* Y3HfAl8 (P3m1): r²SCAN average Y Bader charge 1.38 e, average Hf Bader charge 0.88 e, average Al Bader charge -0.63 e
* MoWV4 (F-43m): r²SCAN average V Bader charge 0.22 e, average W Bader charge -0.70 e, average Mo Bader charge -0.19 e
* ZnPt6Ir (C2/m): r²SCAN average Ir Bader charge 0.17 e, average Pt Bader charge -0.16 e, average Zn Bader charge 0.78 e
* IrPt2Au (R-3m): r²SCAN average Ir Bader charge 0.13 e, average Pt Bader charge -0.07 e, average Au Bader charge 0.00 e
* AlNiFeZr (F-43m): r²SCAN average Zr Bader charge 1.41 e, average Fe Bader charge -1.14 e, average Ni Bader charge -1.35 e, average Al Bader charge 1.08 e
* FeK2O3 (C2/c): r²SCAN+U average K Bader charge 0.84 e, average Fe Bader charge 1.83 e, average O Bader charge -1.17 e
* Ga5AgTe8 (P-42m): r²SCAN+rVV10 average Ag Bader charge 0.09 e, average Ga Bader charge 0.68 e, average Te Bader charge -0.44 e
* Rb2CaMgBr6 (Fm-3m): r²SCAN+rVV10 average Rb Bader charge 0.88 e, average Ca Bader charge 1.55 e, average Mg Bader charge 1.72 e, average Br Bader charge -0.84 e
* InCu10La (Pmmm): r²SCAN average La Bader charge 1.50 e, average Cu Bader charge -0.20 e, average In Bader charge 0.50 e
* Rb6AsF12 (R-3): r²SCAN average Rb Bader charge 0.91 e, average As Bader charge 3.27 e, average F Bader charge -0.73 e
* Zn2CuFe (R-3m): r²SCAN average Fe Bader charge 0.05 e, average Cu Bader charge -0.12 e, average Zn Bader charge 0.04 e
* ZnCrPa2O8 (C2/m): r²SCAN average Zn Bader charge 1.36 e, average Cr Bader charge 2.09 e, average Pa Bader charge 3.00 e, average O Bader charge -1.18 e